DFT results

[r2SCAN+rVV10] Sc5Sb4Te [I4/m]: permittivity at 633 nm (ε1) = 9.6, permittivity at 633 nm (ε2) = 13
[DFT (r2SCAN)] TiCo2Au [P4/mmm]: permittivity at 633 nm (ε1) = 5.2, permittivity at 633 nm (ε2) = 52
[DFT (r2SCAN)] YZrAs [I4/mmm]: permittivity at 633 nm (ε1) = 1.7, permittivity at 633 nm (ε2) = 14
[DFT (r2SCAN)] CuAuZn3 [Cmcm]: permittivity at 633 nm (ε1) = -18, permittivity at 633 nm (ε2) = 17
[DFT (r2SCAN)] Mg4RhBi [C2/c]: permittivity at 633 nm (ε1) = 2.4, permittivity at 633 nm (ε2) = 20
[DFT (r2SCAN)] YPd2Sn2 [I4/mmm]: permittivity at 633 nm (ε1) = -2.6, permittivity at 633 nm (ε2) = 8.8
[DFT (r2SCAN)] La3Y4S8 [C2/m]: permittivity at 633 nm (ε1) = -0.77, permittivity at 633 nm (ε2) = 1.8
[DFT (r2SCAN)] AgGa3Al2 [C2/m]: permittivity at 633 nm (ε1) = -44, permittivity at 633 nm (ε2) = 25
[DFT (r2SCAN)] La4NiCu3 [Pm]: permittivity at 633 nm (ε1) = -8.1, permittivity at 633 nm (ε2) = 18
[DFT (r2SCAN)] L21 ErAu2In: permittivity at 633 nm (ε1) = -20, permittivity at 633 nm (ε2) = 11
[DFT (r2SCAN)] PtSc6Se3S2 [C2/m]: permittivity at 633 nm (ε1) = -2.3, permittivity at 633 nm (ε2) = 8.1
[DFT (r2SCAN)] YSn2 [Cmmm]: permittivity at 633 nm (ε1) = -3.6, permittivity at 633 nm (ε2) = 20
[DFT (r2SCAN)] YAu2Zn2Ga2 [R-3m]: permittivity at 633 nm (ε1) = -4.3, permittivity at 633 nm (ε2) = 13
[DFT (r2SCAN)] TiTa2Ir9 [P4/mmm]: permittivity at 633 nm (ε1) = 28, permittivity at 633 nm (ε2) = 29
[DFT (r2SCAN)] HfCuZn [Immm]: permittivity at 633 nm (ε1) = -6.6, permittivity at 633 nm (ε2) = 24
[DFT (r2SCAN)] SrPd2GaAl [P4/nmm]: permittivity at 633 nm (ε1) = -13, permittivity at 633 nm (ε2) = 9.7
[DFT (r2SCAN)] cubic Laves phase CaPd2: permittivity at 633 nm (ε1) = -9.6, permittivity at 633 nm (ε2) = 15
[DFT (r2SCAN)] Zr2Rh5Pt [Pbam]: permittivity at 633 nm (ε1) = -2.4, permittivity at 633 nm (ε2) = 17
[DFT (r2SCAN)] DyCu4Au [F-43m]: permittivity at 633 nm (ε1) = 5.1, permittivity at 633 nm (ε2) = 12
[DFT (r2SCAN)] Hf4Zn3In [Pmmm]: permittivity at 633 nm (ε1) = -0.15, permittivity at 633 nm (ε2) = 16
[DFT (r2SCAN)] Sc5MgPt4 [P4/mmm]: permittivity at 633 nm (ε1) = -5.8, permittivity at 633 nm (ε2) = 10
[DFT (r2SCAN)] Zr2Cu3AuAl2 [P3m1]: permittivity at 633 nm (ε1) = 11, permittivity at 633 nm (ε2) = 21
[DFT (r2SCAN)] Sc3Hf4TaN8 [R-3m]: permittivity at 633 nm (ε1) = -11, permittivity at 633 nm (ε2) = 2.0
[DFT (r2SCAN)] LaBi2F11 [Ibam]: permittivity at 633 nm (ε1) = 1.6, permittivity at 633 nm (ε2) = 0.01